- Li2BaSbP in I4mm, No. 107: SOGGA11-X cell volume V (10 atoms) 233.9 Å³
- LaNiBiO in P4/nmm, No. 129: r²SCAN cell volume V (8 atoms) 161.5 Å³
- Hf4NS in P63/mmc, No. 194: r²SCAN cell volume V (12 atoms) 207.7 Å³
- Pt3Fe2Co in Pmm2, No. 25: PET-OMat-S (machine-learned potential) cell volume V (6 atoms) 82.88 Å³